Crystal & Space group & Theory & Remark & Result \\
\hline
NiP₃O₉ & P1, #1 & DFT-r2SCAN & - & unit cell volume (Z = 1) 194.1 Å³ \\
Ba₂BiCoO₆ & I4/mmm, #139 & DFT-r2SCAN & - & cell volume 282.4 Å³; number of formula units Z 2 \\
Lu₂Fe₃Si₅ & P4/mnc, #128 & DFT-r2SCAN & - & unit cell volume (Z = 4) 558.0 Å³ \\
RuCo₂NiSi₈ & Pmmm, #47 & r2SCAN+rVV10 & - & unit-cell volume (12 atoms) 157.4 Å³ \\
NaTlBi₂Se₄ & R-3m, #166 & DFT-r2SCAN & - & volume of the conventional unit cell (hexagonal axes, 24 atoms) 685.2 Å³ \\
BaCl₂F₈ & I-4, #82 & DFT-r2SCAN & - & cell volume (44 atoms) 693.0 Å³ \\
orthorhombic SiSe2 & Ibam & DFT (LDA) & doubtful: it relaxed to a cell whose proportions differ from the given one's by over 8% & cell volume 304.4 Å³; number of formula units Z 4 \\
RuIn₃ & P4₂/mnm, #136 & optB86b-vdW & - & volume of the unit cell (16 atoms) 360.3 Å³ \\
VMnCoPt & Pmmm, #47 & DFT-PBEsol & doubtful & cell volume (Z = 1) 48.49 Å³; volume per atom 12.12 Å³ \\
Ga5BN6 & P3m1 & DFT-r2SCAN & - & unit cell volume (Z = 1) 126.0 Å³ \\
ZrV2GaN & Cmcm & DFT-r2SCAN & - & unit cell volume 268.7 Å³; number of atoms in the cell 20 \\
stillwellite-type LaSiBO₅ & P3₁21, #152 & DFT-r2SCAN & - & volume of the conventional unit cell (24 atoms) 275.0 Å³; volume per atom 11.46 Å³ \\